First-principles data

NaTlUSe3 (space group P21/m) by r2SCAN+rVV10 -> energy of formation -1.2 eV/atom
Nd2PdGa12 (space group P4/nbm) by DFT (r2SCAN) -> energy of formation -0.5 eV/atom
Mg7Cd24ZnTe32 (space group Fmm2) by HSEsol -> energy of formation -0.6 eV/atom
CaCdZn2O4 (space group P3m1) by MACE-MPA-0 (machine-learned potential) -> energy of formation -1.8 eV/atom
TiTaCrRh (space group P4mm) by DFT (r2SCAN) -> energy of formation -0.4 eV/atom
Sr2PtH4 (space group I4/mmm) by RPA@r2SCAN -> energy of formation -0.7 eV/atom
SnHgS2 (space group P-3m1) by RPA@r2SCAN -> energy of formation -0.4 eV/atom
Ba3Zn2In2Ge4 (space group P-3m1) by DFT (r2SCAN) -> energy of formation -0.5 eV/atom
CuMgCrTe3 (space group P63mc) by r2SCAN+rVV10 -> energy of formation -0.5 eV/atom
V2W5C2N5 (space group P3m1) by hybrid DFT (HSE06) -> energy of formation -0.5 eV/atom
TbNi4P2 (space group P42/mnm) by DFT (r2SCAN) -> energy of formation -0.9 eV/atom
La2O (space group R-3m) by DFT (r2SCAN) -> energy of formation -1.9 eV/atom
beta-WB (space group Cmcm) by DFT (r2SCAN) -> energy of formation -0.4 eV/atom; vs experimental value: WB (tetragonal, I41/amd): formation enthalpy -71.1 kJ/mol (298 K)
Y3PtGa3Si2 (space group P-62m) by r2SCAN+SOC -> energy of formation -0.9 eV/atom
ordered Ga0.5Al0.5Se (space group C2/c) by r2SCAN+rVV10 -> energy of formation -0.6 eV/atom
TiTaAgC (space group R3m) by DFT-LDA (remark: doubtful: it includes the strain energy of another functional's geometry) -> energy of formation -0.4 eV/atom
CaRu2S2O4 (space group C2) by DFT-LDA (remark: doubtful: it includes the strain energy of another functional's geometry) -> energy of formation -1.4 eV/atom
Cs2Hg3S4 (space group Ibam) by optB86b-vdW -> energy of formation -0.7 eV/atom
CuTi4S8 (space group R-3m) by DFT (r2SCAN) -> energy of formation -1.4 eV/atom
ordered AgIn0.5Ga0.5O2 (space group P2/c), superlattice with a 2 + 2 repeat by WC (remark: doubtful: it includes the strain energy of another functional's geometry) -> energy of formation -1.2 eV/atom
beta-VTeO4 by r2SCAN+U -> energy of formation -1.8 eV/atom
MnCd2Bi3S6 (space group C2/m) by MACE-MPA-0 (machine-learned potential) (remark: not the ground state) -> energy of formation -0.3 eV/atom
SmCoB5O10 (space group P21/c) by r2SCAN+U -> energy of formation -2.8 eV/atom
Li2SrRuSi (space group P4/nmm) by DFT (r2SCAN) -> energy of formation -0.4 eV/atom